AuPtZn2 in P4/mmm was studied in DFT-PBE, where its unit cell volume (4 atoms) equals 61.72 Å³. Within PET-OMat-S (machine-learned potential), RuTa7 in I4/mmm is found to have a unit cell volume of 281.6 Å³, a number of formula units Z of 2 and a volume per atom of 17.60 Å³. Al3Cu7 in C2/m was studied in EAM (force field), where its volume of the unit cell (20 atoms) equals 244.1 Å³. Within rev-vdW-DF2, As2Se3 in P-3m1 is found to have a volume of the conventional unit cell (Z = 1) of 118.0 Å³.